DFT results

Q: What does rVV10 give for PtSnS₂Se (C2/m, monoclinic)?
A: The volume of the unit cell (20 atoms) is 507.5 Å³.

Task: estimate the r2SCAN result for fluorite-type CoSi₂ (Fm-3m, cubic).
Answer: unit cell volume 150.1 Å³ and number of atoms in the cell 12

Q: What does r2SCAN give for Pd₅Ag₄ (C2/m, monoclinic)?
A: The cell volume V (18 atoms) is 286.9 Å³ and the volume per atom is 15.94 Å³.

Q: What does PBEsol give for CsKH₂Br₄ (I422, tetragonal)?
A: The unit cell volume is 493.8 Å³ and the number of atoms in the cell is 16.

Q: What does r2SCAN give for Li2ScNbSn2 (P-3m1)?
A: The cell volume V is 111.1 Å³ and the number of atoms in the cell is 6.

Task: estimate the r2SCAN result for Ni₁₄RhGa (Amm2, orthorhombic).
Answer: volume of the conventional unit cell 350.4 Å³, number of atoms in the cell 32 and volume per atom 10.95 Å³

Task: estimate the r2SCAN result for BaRuO₄ (P2₁/c, monoclinic).
Answer: volume of the unit cell 413.8 Å³, number of formula units Z 4 and volume per atom 17.24 Å³

Task: estimate the PET-OMAD-S+D3(BJ) (machine-learned potential) result for KAsS2 (P-3m1).
Answer: unit cell volume (Z = 1) 86.90 Å³ and volume per atom 21.73 Å³

Task: estimate the r2SCAN+rVV10 result for K₂NbBr₂Cl₄ (C2/m, monoclinic).
Answer: unit cell volume (Z = 2) 505.3 Å³ and volume per atom 28.07 Å³

Q: What does SevenNet-0 (machine-learned potential) give for In₄GaPAs₄ (Imm2, orthorhombic)?
A: The unit cell volume is 551.9 Å³ and the number of formula units Z is 2.

Q: What does PET-OMAD-S (machine-learned potential) give for Pb₂HgS₂Se (P-3m1, trigonal)?
A: The cell volume V is 147.2 Å³ and the number of formula units Z is 1.

Task: estimate the r2SCAN result for Mg₁₄GaSi (P-6m2, hexagonal).
Answer: unit cell volume 339.0 Å³ and number of formula units Z 1

Task: estimate the PET-MAD-S 1.6 (machine-learned potential) result for AgNiAsCl (R3m, rhombohedral).
Answer: unit cell volume (hexagonal axes, Z = 3) 217.6 Å³

Q: What does HSE06 give for KLaRe₂O₆ (Cmmm, orthorhombic)?
A: The cell volume (Z = 4) is 499.2 Å³ and the volume per atom is 12.48 Å³.

Task: estimate the PBEsol result for B1 ZnO.
Answer: unit-cell volume 78.08 Å³ and number of atoms in the cell 8

Task: estimate the AM05 result for SnY3C (Pm-3m).
Answer: unit cell volume 113.1 Å³ and number of atoms in the cell 5

Task: estimate the r2SCAN result for Ti₆InGa (P-6m2, hexagonal).
Answer: cell volume 136.8 Å³ and number of formula units Z 1

Q: What does r2SCAN give for Ba2PI (R-3m)?
A: The cell volume (hexagonal axes, Z = 3) is 489.1 Å³.

Task: estimate the PET-MAD-S 1.6 (machine-learned potential) result for Ba₄Mo₂SO₇ (C2/m, monoclinic).
Answer: volume of the conventional unit cell 470.1 Å³, number of formula units Z 2 and volume per atom 16.79 Å³

Task: estimate the MACE-MPA-0+D3(BJ) (machine-learned potential) result for ZrSiO₄ (Pmc2₁, orthorhombic).
Answer: volume of the conventional unit cell (Z = 2) 211.6 Å³

Q: What does HSE06 give for Mo₂C (Pbcn, orthorhombic)?
A: The volume of the conventional unit cell (Z = 4) is 146.0 Å³.

Q: What does r2SCAN+rVV10 give for NiSe6I2 (P-1)?
A: The unit cell volume (Z = 1) is 260.3 Å³ and the volume per atom is 28.92 Å³.

Task: estimate the revTPSS result for HfZrB₄ (P6/mmm, hexagonal).
Answer: unit-cell volume 59.64 Å³ and number of atoms in the cell 6

Q: What does r2SCAN give for BaSr2HfSn2O9 (P3m1)?
A: The unit cell volume is 207.0 Å³, the number of atoms in the cell is 15 and the volume per atom is 13.80 Å³.